Simulation summary

Ni4Al7Se2 in R-3m, no. 166
functional: r²SCAN
unit cell volume (hexagonal axes, Z = 6): 1277 Å³

GaAl3BP5 in R3m, no. 160
functional: r²SCAN
unit cell volume (hexagonal axes, Z = 3): 562.4 Å³

Mo3Zn in Pm-3n, no. 223
functional: DFT-LDA
unit cell volume (8 atoms): 115.6 Å³

YB in P4/mmm, no. 123
functional: r²SCAN
unit cell volume (16 atoms): 296.0 Å³

Ti4SnC3 in P63/mmc, no. 194
functional: r²SCAN
unit cell volume: 199.7 Å³
number of formula units Z: 2

NaCaBi in P4/nmm, no. 129
functional: r2SCAN+rVV10
unit cell volume: 214.4 Å³
number of atoms in the cell: 6
volume per atom: 35.73 Å³

ordered In0.75Al0.25P in R3m, no. 160
functional: HISS
unit cell volume (hexagonal axes, 24 atoms): 574.0 Å³
volume per atom: 23.92 Å³

ZrHfGaC in P3m1, no. 156
functional: r²SCAN
unit cell volume: 265.6 Å³
number of formula units Z: 4

ZnHg2S2Se in C2
functional: r²SCAN
remark: doubtful: it relaxed to a cell whose proportions differ from the given one's by over 8%
unit cell volume: 286.2 Å³
number of atoms in the cell: 12

B2NAs in P-4m2, no. 115
functional: GGA-PBEsol
unit cell volume: 37.82 Å³
number of atoms in the cell: 4

tin diselenide in I-42d, no. 122
functional: MACE-MPA-0+D3(BJ) (machine-learned potential)
remark: doubtful: it relaxed to a cell whose proportions differ from the given one's by over 8%
unit cell volume: 352.3 Å³
number of atoms in the cell: 12

Ca2ZnAsN in P21/m
functional: HSE06+D3
unit cell volume (10 atoms): 186.4 Å³
volume per atom: 18.64 Å³

calcium peroxide in I4/mmm, no. 139
functional: r²SCAN
unit cell volume: 72.37 Å³
number of atoms in the cell: 6

K3SbO4 in P2/c, no. 13
functional: r2SCAN+rVV10
unit cell volume: 254.4 Å³
number of atoms in the cell: 16

AlZr2Sn in I4/mmm, no. 139
functional: GGA-PBEsol
unit cell volume (8 atoms): 160.6 Å³

ScTi2Co3 in P4/mmm, no. 123
functional: r2SCAN+rVV10
unit cell volume: 83.52 Å³
number of atoms in the cell: 6

Cs2Tl5SbF10 in P1, no. 1
functional: r2SCAN+rVV10
unit cell volume (18 atoms): 391.5 Å³

KNaLi12S7 in P4/nmm
functional: r2SCAN+rVV10
unit cell volume: 685.9 Å³
number of atoms in the cell: 42
volume per atom: 16.33 Å³

BaIn2Ir4Sn4 in I-42m, no. 121
functional: r2SCAN+D3(BJ)
unit cell volume (22 atoms): 482.8 Å³

Mg2Mn2CrO8 in C2/m, no. 12
functional: r2SCAN+U
unit cell volume: 276.6 Å³
number of atoms in the cell: 26

chalcopyrite CuBSe2 in I-42d
functional: HSE
unit cell volume (16 atoms): 271.7 Å³

zinc tantalate in Imm2, no. 44
functional: HSE
unit cell volume (Z = 2): 217.0 Å³
volume per atom: 12.06 Å³

SiGe in P-3m1
functional: HSE
unit cell volume: 170.5 Å³
number of formula units Z: 4

V3S2 in R32, no. 155
functional: PET-OMat-S (machine-learned potential)
unit cell volume (hexagonal axes, Z = 3): 215.7 Å³

strontium hydroxide in Pnma, no. 62
functional: DFT-LDA
unit cell volume: 212.4 Å³
number of atoms in the cell: 20
volume per atom: 10.62 Å³

CdSnF6 in Fm-3m
functional: LAK
unit cell volume (32 atoms): 594.3 Å³

yttrium orthoaluminate perovskite
functional: r²SCAN
unit cell volume (20 atoms): 203.4 Å³

Sr2Si3 in Cmcm, no. 63
functional: GGA-PBEsol
unit cell volume (Z = 4): 478.9 Å³

Cs3K2AuP2 in R-3m
functional: PET-OMat-S (machine-learned potential)
unit cell volume (hexagonal axes, Z = 3): 863.3 Å³
volume per atom: 35.97 Å³

ZrNiCuZn in F-43m
functional: r2SCAN-L
unit cell volume (16 atoms): 231.5 Å³

HfTi3O8 in P2
functional: MACE-MPA-0 (machine-learned potential)
unit cell volume: 132.3 Å³
number of formula units Z: 1
volume per atom: 11.02 Å³

IrPt7Ge2Si6 in Pm, no. 6
functional: PET-OMat-S (machine-learned potential)
unit cell volume: 248.9 Å³
number of atoms in the cell: 16